[r2SCAN+rVV10 with HSE06 band edges] Sb₂S₃(101) (Pnma) covered by NiSi₂(110) (Fm3̄m) (remark: this method failed a lab check: a barrier's change between two metals on one substrate): electron barrier height = 0.33 eV, hole barrier height = 1.46 eV
[r2SCAN+rVV10 with HSE06 band edges] SnO monolayer supported on Ag(111) (remark: this method failed a lab check: a barrier's change between two contacts, against spectra): electron barrier height = 1.351 eV, hole barrier height = 2.638 eV